formula; symmetry; theory; W-site bond length averaged over the 14 nearest neighbours [Å]
monoclinic intermetallic W10AgAu; C2/m, monoclinic; PBEsol; 2.926